At the a hydrogen-like model (on r²SCAN's band mass) level, a La dopant on a Ca site in Ca5Mg4N6 (P2_1/c) (remark: a hydrogen-like estimate) shows a distance of the deepest charge transition level from the closer band edge, calculated with HSE06 of 0.01 eV and a HSE06 lanthanum donor ionization energy of 0.01 eV.